{"formula": "delafossite CuGaO2", "sg": "R-3m, rhombohedral", "case": "(0001) biaxial strain, ε = -1%", "xc": "DFT-PBEsol", "remark": "doubtful", "c-axis lattice thermal conductivity at 300 K [W m-1 K-1]": 45.57}
{"formula": "ordered Sc0.5In0.5N", "sg": "R3m, rhombohedral", "case": "pressure: 10 GPa", "xc": "DFT-PBEsol", "remark": "doubtful", "c-axis lattice thermal conductivity at 300 K [W m-1 K-1]": 32.74}